{"compound": "C12H12CrO6", "space_group": "R3c, no. 161", "method": "r2SCAN+rVV10", "hole mass (along c) [m_e]": 30}
{"compound": "TlRbSe5", "space_group": "Cm, no. 8", "method": "r2SCAN+rVV10", "hole mass (along b) [m_e]": 0.38, "hole mass (at 12° from the normal to the ab plane) [m_e]": 0.51, "hole mass (at 12° from a) [m_e]": 1.5}
{"compound": "Tl3GeTe3", "space_group": "P-1, no. 2", "method": "r2SCAN+rVV10", "hole mass (at 18° from [1−1−1]) [m_e]": 0.37, "hole mass (at 6° from [11−1]) [m_e]": 1.1, "hole mass (at 14° from [101]) [m_e]": 4.6}
{"compound": "C17H15ClN2O5", "space_group": "P-1, no. 2", "method": "r2SCAN+rVV10", "hole mass (along b) [m_e]": 1.0, "hole mass (at 6° from the normal to the bc plane) [m_e]": 10}
{"compound": "Tl2TeS3", "space_group": "Pnma, no. 62", "method": "r2SCAN+rVV10", "hole mass (along a) [m_e]": 0.52, "hole mass (along b) [m_e]": 0.58, "hole mass (along c) [m_e]": 2.3}
{"compound": "TlGdSe2", "space_group": "R-3m", "method": "r2SCAN+rVV10", "hole mass (in the ab plane) [m_e]": 0.49, "hole mass (along c) [m_e]": 0.19}
{"compound": "Na2Se3", "space_group": "Pnma, no. 62", "method": "r²SCAN", "hole mass (along c) [m_e]": 1.4, "hole mass (along a) [m_e]": 1.7, "hole mass (along b) [m_e]": 2.8}
{"compound": "Pb2LiB5O10", "space_group": "P21/m, no. 11", "method": "r²SCAN", "hole mass (at 11° from a) [m_e]": 1.5, "hole mass (along b) [m_e]": 2.9, "hole mass (at 11° from the normal to the ab plane) [m_e]": 4.5}
{"compound": "BeBa2O3", "space_group": "Cmce, no. 64", "method": "r²SCAN", "hole mass (along a) [m_e]": 0.80, "hole mass (along c) [m_e]": 6.7, "hole mass (along b) [m_e]": 11}
{"compound": "Np2NaCs3Te6", "space_group": "C2/m, no. 12", "method": "r2SCAN+rVV10", "hole mass (at 18° from c) [m_e]": 6.3, "hole mass (along b) [m_e]": 6.8, "hole mass (at 18° from the normal to the bc plane) [m_e]": 12}
{"compound": "Ba3SiBr2", "space_group": "C2/m, no. 12", "method": "r2SCAN+rVV10", "hole mass (at 5° from a) [m_e]": 1.4, "hole mass (along b) [m_e]": 1.7, "hole mass (at 5° from the normal to the ab plane) [m_e]": 10}
{"compound": "Ba2CaS3", "space_group": "P-3m1", "method": "r2SCAN+rVV10", "hole mass (in the ab plane) [m_e]": 1.1, "hole mass (along c) [m_e]": 0.87}